| Compound | Space group | Functional | Result |
|---|---|---|---|
| CuAuTeSe3 | P21/m | r²SCAN | mean Bader charge on copper atoms 0.38 e; mean Bader charge on gold atoms -0.05 e; mean Bader charge on tellurium atoms 0.03 e; mean Bader charge on selenium atoms -0.12 e |
| orthorhombic TiLaO₃ | Pnma | r2SCAN+U | mean Bader charge on lanthanum atoms 2.12 e; mean Bader charge on titanium atoms 2.04 e; mean Bader charge on oxygen atoms -1.39 e |
| tetragonal CuPd₂Sc | P4/mmm | r²SCAN | mean Bader charge on scandium atoms 1.64 e; mean Bader charge on palladium atoms -0.75 e; mean Bader charge on copper atoms -0.14 e |
| tetragonal AuPtBa₄ | P4/mmm | r²SCAN | mean Bader charge on barium atoms 1.01 e; mean Bader charge on platinum atoms -2.12 e; mean Bader charge on gold atoms -1.92 e |